HSE06+D3(BJ) gives 2H-TaSe2 (P63/mmc) a unit cell volume of 124.1 Å³ and a number of formula units Z of 2.

PET-OMat-S+D3(BJ) (machine-learned potential) predicts that Cu2SiS2Te (Imm2) has a unit cell volume (Z = 2) of 234.9 Å³.

GFN1-xTB (tight binding) gives TiO₂ (titanium dioxide) (Pnma, no. 62) (remark: doubtful: it relaxed to a cell whose proportions differ from the given one's by over 8%) a unit cell volume (12 atoms) of 178.1 Å³ and a volume per atom of 14.84 Å³.

GGA-PBEsol gives Zn7MgSe7Te (P3m1) a unit cell volume of 376.7 Å³ and a number of formula units Z of 1.

r²SCAN predicts that AcOF (actinium oxyfluoride) (R-3m, no. 166) has a unit cell volume (hexagonal axes, Z = 6) of 319.7 Å³.

GGA-PBEsol gives LuAlO₃ (P2₁/m, no. 11) a unit cell volume of 110.2 Å³ and a number of formula units Z of 2.

r²SCAN-L predicts that ordered Ga₀.₅Al₀.₅BN₂ (Pm, no. 6) has a unit cell volume (8 atoms) of 66.08 Å³ and a volume per atom of 8.260 Å³.

DFT-LDA gives YSc₂N₃ (P-3m1, no. 164) a unit cell volume of 71.29 Å³ and a number of atoms in the cell of 6.

r²SCAN gives MgIr2Sn2 (P-3m1) a unit cell volume of 94.01 Å³ and a number of atoms in the cell of 5.

PET-OMat-S (machine-learned potential) predicts that In₆PtCa (P4/mmm, no. 123) has a unit cell volume (8 atoms) of 210.1 Å³.

r²SCAN predicts that In₃Ni₂Sc₃ (P-62m, no. 189) has a unit cell volume of 151.5 Å³, a number of atoms in the cell of 8 and a volume per atom of 18.94 Å³.

r²SCAN predicts that Ta₄TiC₅ (I4/mmm, no. 139) has a unit cell volume of 218.8 Å³ and a number of atoms in the cell of 20.

HSE predicts that Mo3O8 (Cmmm) has a unit cell volume of 288.2 Å³ and a number of atoms in the cell of 22.

r²SCAN+rVV10 predicts that YSc2GaC (P4/mmm) has a unit cell volume (Z = 1) of 97.26 Å³.

GFN1-xTB (tight binding) gives Pb₄SnSe₅ (R-3m, no. 166) a unit cell volume (hexagonal axes) of 755.7 Å³ and a number of formula units Z of 3.

r²SCAN gives MgS (magnesium sulfide) (P3m1, no. 156) a unit cell volume (8 atoms) of 174.5 Å³.

HSE predicts that BiAlB₂O₆ (C2, no. 5) has a unit cell volume (20 atoms) of 286.8 Å³ and a volume per atom of 14.34 Å³.

GFN1-xTB (tight binding) gives 3R-molybdenum diselenide (remark: doubtful: it relaxed to a cell whose proportions differ from the given one's by over 8%) a unit cell volume (hexagonal axes, Z = 3) of 181.6 Å³.

r²SCAN+U gives NiCuO₂ (C2/m, no. 12) a unit cell volume (Z = 2) of 76.96 Å³.

rVV10 predicts that CdPbS₂ (Amm2, no. 38) has a unit cell volume of 198.3 Å³ and a number of atoms in the cell of 8.

r²SCAN predicts that HfTe₂ (hafnium ditelluride) (Fd-3m, no. 227) has a unit cell volume (48 atoms) of 1538 Å³ and a volume per atom of 32.04 Å³.

PBE0 predicts that Pb₈Ge₇MoF₄₈ (P-1, no. 2) has a unit cell volume (Z = 1) of 1043 Å³ and a volume per atom of 16.29 Å³.

r²SCAN gives MnTiO₅P (C2/c, no. 15) a unit cell volume of 372.5 Å³, a number of formula units Z of 4 and a volume per atom of 11.64 Å³.

PET-MAD-S 1.6 (machine-learned potential) gives Sc₄H₁₁F (Cm, no. 8) a unit cell volume (32 atoms) of 251.7 Å³.